Q: What does BLYP give for VMgN2 (R-3m)?
A: The conventional cell volume (hexagonal axes) is 116.0 Å³, the number of atoms in the cell is 12 and the volume per atom is 9.667 Å³.

Task: estimate the LDA result for NbPdSi (Pnma).
Answer: conventional cell volume (Z = 4) 174.4 Å³